DFT results

compound, symmetry, case, method, share of the lattice thermal conductivity that is tunnelling between modes at 300 K by the Boltzmann equation in a learned potential [%], share of the heat-carrying phonons' scattering that is by four-phonon collisions at 300 K by the Boltzmann equation in a learned potential [%], free path beyond which half of the heat is carried at 300 K by the Boltzmann equation in a learned potential [nm], lattice thermal conductivity along a at 300 K by the Boltzmann equation in a learned potential [W/(m K)], lattice thermal conductivity along b at 300 K by the Boltzmann equation in a learned potential [W/(m K)], lattice thermal conductivity along c at 300 K by the Boltzmann equation in a learned potential [W/(m K)]
rhombohedral RbKGd₂S₄, "R3̄m, No. 166", temperature: 300, "Boltzmann equation in PET-OMat, on a structure that the potential relaxed and DFT didn't", 3.39, 10.0, 17.7, 3.53, 3.53, 1.36
Be2B2O5, C2, temperature: 300, "Boltzmann equation in PET-MAD, on a structure that the potential relaxed and DFT didn't", 0.61, 2.5, 64.1, 48.25, 50.93, 64.25